First-principles data

When a (100)-oriented surface of Na6MgCl8 in Fm-3m, no. 225 is calculated with r2SCAN, the surface energy γ is 0.2 J/m^2.
When the (11-20) surface of Nb4InC2P in P-6m2 (8.0 Å film) is calculated with TM (remark: doubtful: it includes the strain energy of another functional's geometry), the surface energy γ is 2.8 J/m^2.
When the (210) surface of RbBaScWO6 in F-43m is calculated with r2SCAN, the surface energy γ is 1.2 J/m^2.
We ran r2SCAN on a (103)-oriented surface of TiRu4BeSi2 in I41/amd, no. 141 and found that its surface energy γ is 2.6 J/m^2.
We ran r2SCAN+rVV10 on a (100)-oriented surface of CuC2N3 (copper(I) dicyanamide) in Cmcm, no. 63 (top layer CuC2N3, then CuC2N3) and found that its surface energy γ is 0.2 J/m^2.
When a (11-20)-oriented surface of ilmenite zinc tin trioxide (10.6 Å thin film) is calculated with BEEF-vdW (remark: doubtful: it includes the strain energy of another functional's geometry), the surface energy γ is 1.1 J/m^2.
When a (321)-oriented surface of Cs3TlI4 in Im-3m, no. 229 is calculated with r2SCAN+rVV10 (remark: perhaps lowered by a distortion), the surface energy γ is 0.2 J/m^2.
When a (10-11)-oriented surface of InTi3N2 in P63/mmc, no. 194 is calculated with r2SCAN, the surface energy γ is 1.7 J/m^2.
We ran r2SCAN on a (001)-oriented surface of VNi12CuZn2 in I4/mmm, no. 139 and found that its surface energy γ is 2.4 J/m^2.
When the (012) surface of CsSb in P212121 is calculated with r2SCAN+rVV10, the surface energy γ is 0.2 J/m^2.
When the (31-1) surface of Ta2NiSi2 in C2/m (no spin) is calculated with r2SCAN, the surface energy γ is 2.2 J/m^2.
We ran r2SCAN on a (01-12)-oriented surface of LiSr3RuO6 in R-3c, no. 167 (top layer half a plane of LiSr, then O) and found that its surface energy γ is 1.1 J/m^2.
We ran r2SCAN on a (110)-oriented surface of IrCoAl2 in P4/mmm, no. 123 (8.3 Å thin film) and found that its surface energy γ is 2.3 J/m^2.
We ran r2SCAN on the (110) surface of Zr3Ge in P42/n and found that its surface energy γ is 1.7 J/m^2.
We ran r2SCAN on a (021)-oriented surface of Zr3TiSn4O12 in Pm, no. 6 and found that its surface energy γ is 0.7 J/m^2.
When the (010) surface of Mn2VO5 in Pnma is calculated with r2SCAN+rVV10, the surface energy γ is 0.8 J/m^2.
When the (101) surface of Sn5Se7 in C2/m is calculated with r2SCAN, the surface energy γ is 0.1 J/m^2.
When the (11-20) surface of Zr3NbGa2C2 in P3m1 (4.9 Å film) is calculated with PBEsol, the surface energy γ is 2.3 J/m^2.
We ran r2SCAN on the (101) surface of RbUO3Cl in P21/m (ending in Cl (out of UCl) over O, U (out of UCl) and O) and found that its surface energy γ is 0.3 J/m^2.
When a (110)-oriented surface of TiAu2Cu in P4/mmm, no. 123 (4.2 Å thin film) is calculated with PET-OMat-S (machine-learned potential), the surface energy γ is 1.3 J/m^2.
We ran HSE06 on the (110) surface of Mg2V2O7 in C2/m (10.1 Å film) and found that its surface energy γ is 0.5 J/m^2.
We ran PET-OMat-S (machine-learned potential) on a (110)-oriented surface of AuCu3 in Pmmm, no. 47 (8.6 Å thin film) and found that its surface energy γ is 1.2 J/m^2.
We ran r2SCAN+rVV10 on a (110)-oriented surface of Ru2TaIn in Fm-3m, no. 225 and found that its surface energy γ is 2.7 J/m^2.
When the (001) surface of TaPt3 in Pmmn is calculated with r2SCAN, the surface energy γ is 2.1 J/m^2.